| Compound | Symmetry | System | Theory | Result |
|---|---|---|---|---|
| stannite-type Cu<sub>2</sub>CdSnTe<sub>4</sub> | - | +2.25% uniaxial deformation along [100], cell otherwise fixed | DFT (r2SCAN) | mean distance to the nearest neighbour 2.665 Å; shortest distance from Cu to its first shell of neighbours 2.606 Å; longest distance from Cu to its first shell of neighbours 2.608 Å |
| Pt1 S1 Se3 Sn1 | P3m1 | strained +1.5% in shear between [0001] and [11-20] | r2SCAN+D3(BJ) | mean distance to the nearest neighbour 2.570 Å; shortest distance from Pt to its first shell of neighbours 2.441 Å; longest distance from Pt to its first shell of neighbours 2.502 Å |
| Co1 Hf2 Si2 (010) surface | C2/m | thickness t = 3.8 Å | DFT (r2SCAN) | mean distance to the nearest neighbour 2.415 Å; distance between the film's outermost nuclei 2.589 Å; shortest distance between two atoms 2.266 Å |
| AgIn4 | I4/m | (110) surface, 4.9 Å film | DFT-PBEsol | mean distance to the nearest neighbour 2.906 Å; distance between the film's outermost nuclei 3.321 Å; shortest distance between two atoms 2.853 Å |
| As1 Sc1 Y1 (101) surface | P4/nmm | thickness t = 10.8 Å | DFT (r2SCAN) | mean distance to the nearest neighbour 2.858 Å; distance between the film's outermost nuclei 9.457 Å; shortest distance between two atoms 2.772 Å |
| Cs2 F4 Nb1 | I4/mmm | fixed Cs<sub>2</sub>VF<sub>4</sub> cell | DFT (r2SCAN) | mean distance to the nearest neighbour 2.389 Å; mean distance from the Nb site to its 6 nearest neighbours 2.156 Å |
| F2 Ni1 O2 | P-1 | fixed PdO<sub>2</sub>F<sub>2</sub> cell | r2SCAN+rVV10 | mean distance to the nearest neighbour 1.637 Å; mean distance from the Ni site to its 6 nearest neighbours 1.976 Å |
| Co1 Ni1 Ru4 Ta2 | P4/mmm | -3% uniaxial deformation along [001], cell otherwise fixed | DFT (r2SCAN) | mean distance to the nearest neighbour 2.641 Å; shortest distance from Co to its first shell of neighbours 2.640 Å; longest distance from Co to its first shell of neighbours 2.698 Å |
| Al3 Cu1 Ge2 Y3 (10-10) surface | P-62m | thickness t = 18.1 Å | DFT-PBEsol | mean distance to the nearest neighbour 2.693 Å; distance between the film's outermost nuclei 16.73 Å; shortest distance between two atoms 2.580 Å |
| BaBiSeS | R3m | on the lattice of CaBiSeS | DFT (r2SCAN) | mean distance to the nearest neighbour 2.927 Å; mean distance from the Ba site to its 6 nearest neighbours 3.097 Å |
| Cd1 Cu1 La3 Si2 Zn2 | Amm2 | fixed Sc<sub>3</sub>CuZn<sub>2</sub>CdSi<sub>2</sub> cell | DFT (r2SCAN) | mean distance to the nearest neighbour 2.608 Å; mean distance from the La site to its 15 nearest neighbours 3.101 Å |
| Pb2 S1 Te1 (001) surface | C2/m | thickness t = 7.2 Å | hybrid DFT (HSE06) | mean distance to the nearest neighbour 2.882 Å; distance between the film's outermost nuclei 6.092 Å; shortest distance between two atoms 2.805 Å |